Task: estimate the r2SCAN+U result for MgMn2Sb4O12 (space group P1, no. 1).
Answer: number of 2p electrons per oxygen atom in filled states 5.1 and centroid of the occupied O 2p PDOS (E_VBM = 0) -3.95 eV